DFT results

Calculations on Ti<sub>2</sub>HfMg<sub>3</sub>N<sub>6</sub> in C2/m with r2SCAN yield a Ti–N nearest-neighbor distance of 2.10 angstrom, a Hf–N nearest-neighbor distance of 2.16 angstrom and a Mg–N nearest-neighbor distance of 2.17 angstrom. With r²SCAN+U, we obtain for SrCoCmSbO<sub>6</sub> in Cm a Sb–O nearest-neighbor distance of 1.97 angstrom, a Co–O nearest-neighbor distance of 2.08 angstrom, a d<sub>NN</sub>(Cm–O) of 2.36 angstrom and a Sr–O nearest-neighbor distance of 2.43 angstrom. Calculations on PdIrBaAs<sub>2</sub> in I-4m2 with r2SCAN yield an Ir–As nearest-neighbor distance of 2.48 angstrom, a Pd–As nearest-neighbor distance of 2.48 angstrom and a Ba–As nearest-neighbor distance of 3.48 angstrom. Calculations on Rh<sub>2</sub>Ni<sub>2</sub>Ti<sub>3</sub> in C2/m with r2SCAN yield a Ti–Ni nearest-neighbor distance of 2.45 angstrom and a Ti–Rh nearest-neighbor distance of 2.53 angstrom.